Simulation summary

Task: estimate the r²SCAN result for orthorhombic HfZrPt (No. 69).
Answer: resistivity times mean free path along worst axis 19.8 ×10⁻¹⁶ Ω m² and spin polarisation of current 6 %

Task: estimate the r²SCAN result for rhombohedral BaHgO$_2$ (No. 166).
Answer: rms displacement at 298 K (Ba, c) 0.123 Å, rms displacement at 298 K (Ba, perpendicular to c) 0.116 Å, rms displacement at 298 K (Hg, c) 0.101 Å, rms displacement at 298 K (Hg, perpendicular to c) 0.141 Å, rms displacement at 298 K (O, c) 0.106 Å and rms displacement at 298 K (O, perpendicular to c) 0.149 Å